Simulation summary

Calculations on Nd on Hg's site in HgInAsSe (R3m) with HSE06 (remark: 4f levels left out) yield a transition level above valence band (+1/0) of 0.20 eV and a transition level below conduction band (+1/0) of 0.00 eV.

With HSE06, we obtain for germanium-site silicon in amorphous Ge33.33O66.67 (mean over sites) (remark: this method failed its lab check; a learned potential made the glass; the carrier often lies away from the defect) a transition level above valence band (+1/0) of 0.45 eV and a transition level below conduction band (+1/0) of 4.77 eV.

Calculations on holmium on the copper site in HoCuS2 (No. 62) with HSE06 (remark: 4f levels left out) yield a transition level above valence band (+2/+1) of 2.00 eV, a transition level below conduction band (+2/+1) of 0.63 eV, a transition level above valence band (+1/0) of 2.25 eV, a transition level below conduction band (+1/0) of 0.38 eV, a transition level above valence band (0/-1) of 2.55 eV and a transition level below conduction band (0/-1) of 0.08 eV.

With r2SCAN with HSE06 band edges, we obtain for sulfur-site nitrogen in Mg2ZnS3 (No. 9) (site 4a at 0.38 0.24 0.62) (remark: further charges may be stable) a transition level above valence band (+3/+2) of 0.28 eV, a transition level below conduction band (+3/+2) of 3.81 eV, a transition level above valence band (+2/0) of 0.32 eV, a transition level below conduction band (+2/0) of 3.78 eV, a transition level above valence band (0/-1) of 1.05 eV and a transition level below conduction band (0/-1) of 3.04 eV.

Calculations on P on Si's site in SrMgSi (Pnma) with HSE06 yield a transition level above valence band (+1/0) of 0.35 eV and a transition level below conduction band (+1/0) of 0.00 eV.

With r2SCAN+rVV10 with HSE06 band edges, we obtain for a mercury vacancy in HgCd2Se3 (No. 9) (remark: further charges may be stable) a transition level above valence band (+2/0) of 0.28 eV, a transition level below conduction band (+2/0) of 0.66 eV, a transition level above valence band (0/-2) of 0.37 eV and a transition level below conduction band (0/-2) of 0.56 eV.

With PBE0, we obtain for a complex of zirconium-site calcium and zirconium-site magnesium in monoclinic ZrO2 (remark: the host may rearrange around Ca_Zr–Mg_Zr(0); the host may rearrange around Ca_Zr–Mg_Zr(-1)) a transition level above valence band (0/-1) of 1.65 eV.

With DD-RSH-CAM, we obtain for an oxygen vacancy in Y4TiO4Se4 (No. 12) (site 4i at 0.32 0 0.59) (remark: further charges may be stable; By its imaginary polar vibration the perfect crystal would distort at 0 K, and these numbers are for the undistorted form) a transition level above valence band (+2/+1) of 1.01 eV and a transition level below conduction band (+2/+1) of 0.55 eV.

With r2SCAN with HSE06 band edges, we obtain for magnesium-site aluminum in inverse spinel Mg2SnO4 (No. 74) (site 4c at 0.25 0.25 0.25) a transition level above valence band (+1/0) of 4.41 eV and a transition level below conduction band (+1/0) of 0.07 eV.

With HSE06, we obtain for indium-site beryllium in ZnInGaO4 (No. 160) a transition level above valence band (+3/+2) of 0.51 eV, a transition level below conduction band (+3/+2) of 2.52 eV, a transition level above valence band (+2/+1) of 0.77 eV, a transition level below conduction band (+2/+1) of 2.26 eV, a transition level above valence band (+1/-1) of 1.05 eV and a transition level below conduction band (+1/-1) of 1.98 eV.

With r2SCAN with HSE06 band edges, we obtain for zirconium-site manganese in La2Zr2O7 (No. 12) a transition level above valence band (+2/+1) of 0.79 eV, a transition level below conduction band (+2/+1) of 4.85 eV, a transition level above valence band (+1/0) of 2.59 eV and a transition level below conduction band (+1/0) of 3.05 eV.

Calculations on an aluminum vacancy in AgMg2AlTe4 (No. 121) with r2SCAN+rVV10 with HSE06 band edges yield a transition level above valence band (0/-1) of 1.05 eV, a transition level below conduction band (0/-1) of 1.62 eV, a transition level above valence band (-2/-3) of 1.94 eV and a transition level below conduction band (-2/-3) of 0.73 eV.